Calculated properties

At the hybrid DFT (HSE06) level, FePd2Cu (P4/mmm) (+1.5% uniaxial strain along [001]) (remark: doubtful: the cells may be in different spin or electronic states, so their differences needn't come from the stated change; without LO-TO splitting) shows a highest zone-center phonon of 231 cm-1.
At the r2SCAN+rVV10 level, monoclinic Ti4MoWSe2Te10 (No. 8) (-3% uniaxial strain along [010], other dimensions held) shows a mean distance to the nearest neighbour of 2.642 Å, a shortest distance from Te to its first shell of neighbours of 2.718 Å and a longest distance from Te to its first shell of neighbours of 2.784 Å.